| Compound | Space group | Method | Remark | Result |
|---|---|---|---|---|
| ScIr on c-BN(110) | - | r2SCAN with HSE06 band edges | this method failed its lab check | electron barrier 3.21 eV; hole barrier 2.58 eV |
| ZnPt2Mo | P4/mmm | DFT (r2SCAN) | - | log moment slope with log volume 5.98; hydrostatic bulk modulus 228 GPa |
| ZnAu4Hf | Cmmm | PET-MAD-S 1.6 (machine-learned potential) | - | formation energy -0.4 eV per atom |
| CdBeTeSe | R3m | hybrid DFT (HSE06) | - | net magnetic moment 0.0 μB per atom |